| compound | space group | case | functional | remark | total magnetic moment per atom [μB per atom] |
|---|---|---|---|---|---|
| orthorhombic SrFeNb2N4 | Cmcm | - | DFT-r2SCAN | - | 0.0 |
| triclinic MnRuO3(SO4) | P-1 | - | r2SCAN+U+rVV10 | the magnetic order is undecided | 0.2 |
| monoclinic Li2Sn3Br8 | C2/m | - | HSEsol | - | 0.0 |
| monoclinic MgTi3O4 | Cm | - | r2SCAN+U | the magnetic order is undecided | 0.1 |
| orthorhombic Ir3Co5 | Pmm2 | - | DFT-PBEsol | doubtful | 0.8 |
| monoclinic HfTiMnNiSi2 | P21/m | - | optB88-vdW | - | 0.0 |
| KMg(SO4)2 | P-1 | - | DFT-r2SCAN | - | 0.1 |
| monoclinic Na2Cr2AsS6 | C2/m | - | DFT-r2SCAN | - | 0.5 |
| orthorhombic Cs2Pd3Te4 | Fmmm | - | r2SCAN+rVV10 | - | 0.0 |
| hexagonal Pr3Lu3CrSbTe | P-6 | - | DFT-r2SCAN | 4f moments left out | 0.0 |
| cubic MgFe3O4 | Pm-3m | - | LAK | - | 1.5 |
| rhombohedral Al2Fe3Ge | R-3m | - | DFT-PBEsol | not the ground state | 0.7 |
| tetragonal Ti4RhCo3 | P4/mmm | - | WC | - | 0.4 |
| rhombohedral ScInTe3 | R3m | - | DFT-r2SCAN | - | 0.0 |
| cubic Tm3Au3Sb4 | I-43d | - | DFT-HSE06 | 4f moments left out | 0.0 |
| monoclinic MnCoC | P21/c | - | DFT-r2SCAN | - | 1.2 |
| cubic LiCo5S8 | F-43m | - | DFT-r2SCAN | - | 0.1 |
| tetragonal MgMn2Te3 | I-4m2 | - | r2SCAN+rVV10 | - | 0.0 |
| orthorhombic FeNbGe2 | Pmmn | spin-parallel state | WC | - | 0.7 |
| Ra2RuF8 | C2/m | - | DFT-r2SCAN | - | 0.0 |
| NaBa3OsO6 | R-3c | - | DFT-r2SCAN | - | 0.0 |
| Sc46Ta15Ag47 | Fm-3m | - | DFT-r2SCAN | - | 0.0 |
| rhombohedral CaLa2CoO6 | R-3 | - | DFT-r2SCAN | the magnetic order is undecided | 0.1 |
| tetragonal CrHfF6 | I4/mmm | - | DFT-r2SCAN | - | 0.5 |